| Crystal | Space group | Method | Remark | Result |
|---|---|---|---|---|
| CrNbN2 | P-6m2 | MACE-MPA-0 (machine-learned potential) | not the ground state | unit cell volume 39.04 Å³; number of atoms in the cell 4 |
| Cs5AsS4F2 | Cm | HSEsol | - | cell volume (48 atoms) 1685 Å³ |
| La2RuPtAl2 | Pmc21 | DFT-r2SCAN | - | volume of the conventional unit cell 255.5 Å³; number of formula units Z 2 |
| CaSnO3 | Cmcm | DFT-r2SCAN | - | unit cell volume (Z = 4) 243.6 Å³ |
| Pt8Cu2ZnHg | I4/mmm | MACE-MPA-0 (machine-learned potential) | - | conventional cell volume 365.7 Å³; number of formula units Z 2 |
| Co3Be2B4 | P6/mmm | DFT-r2SCAN | - | volume of the unit cell 135.9 Å³; number of atoms in the cell 18 |
| Zr2TaSi2 | P4/mbm | DFT-PBEsol | - | volume of the conventional unit cell (10 atoms) 172.2 Å³; volume per atom 17.22 Å³ |
| Pb6Se3TeS2 | C2/m | DFT-PBEsol | - | cell volume (Z = 2) 680.2 Å³ |
| YAgO | P4/nmm | DFT-r2SCAN | - | volume of the unit cell 110.5 Å³; number of formula units Z 2 |
| HfAg4 | I4/mmm | SOGGA | - | unit-cell volume (10 atoms) 173.2 Å³ |
| pyrite-type osmium diselenide | - | SCAN | - | volume of the unit cell (12 atoms) 209.1 Å³ |
| Pd2Bi | Cmcm | DFT-r2SCAN | - | cell volume (Z = 4) 223.6 Å³ |